At the DFT-r2SCAN level, Rh3PtGa2 (space group P2/m) shows a L* of 81, a CIE a* of 0.00, a CIELAB yellow-blue coordinate b* of 1 and a C* of 1.

According to DFT-r2SCAN, full-Heusler MgPd₂Sb has a L* of 74, a CIE a* of -7, a CIELAB yellow-blue coordinate b* of -2 and a C* of 7.

According to DFT-r2SCAN, Sc3Zn2Al (space group P4/mmm) has a L* of 78, a CIE a* of 1, a CIELAB yellow-blue coordinate b* of 3 and a C* of 4.

At the DFT-r2SCAN level, BaSrCa₂In₄ (space group #166) shows a L* of 82, a CIE a* of 5, a CIELAB yellow-blue coordinate b* of -1 and a C* of 5.

At the r²SCAN+rVV10 level, AgZr₄Se₈ (space group #166) shows a L* of 68, a CIE a* of -3, a CIELAB yellow-blue coordinate b* of 15 and a C* of 15.

At the DFT-r2SCAN level, Au₂NbGa (space group #123) shows a L* of 81, a CIE a* of -1, a CIELAB yellow-blue coordinate b* of 1 and a C* of 1.

At the DFT-r2SCAN level, Pd₉Bi₂Te (space group #123) shows a L* of 84, a CIE a* of -1, a CIELAB yellow-blue coordinate b* of 3 and a C* of 3.

At the DFT-r2SCAN level, Ba₂PtAu₃In₄ (space group #115) shows a L* of 85, a CIE a* of -1, a CIELAB yellow-blue coordinate b* of 11 and a C* of 11.

According to DFT-r2SCAN, HfTiSnC (space group #186) has a L* of 74, a CIE a* of 1, a CIELAB yellow-blue coordinate b* of -1 and a C* of 2.

At the DFT-r2SCAN level, Th₃Pt₄Al₄ (space group #71) shows a L* of 76, a CIE a* of 0.00, a CIELAB yellow-blue coordinate b* of 0.00 and a C* of 0.00.

At the DFT-r2SCAN level, Ca₂ScAg₂ (space group #127) shows a L* of 85, a CIE a* of -1, a CIELAB yellow-blue coordinate b* of -2 and a C* of 2.

At the DFT-r2SCAN level, TaCoRhGa (space group #216) shows a L* of 78, a CIE a* of -7, a CIELAB yellow-blue coordinate b* of 3 and a C* of 7.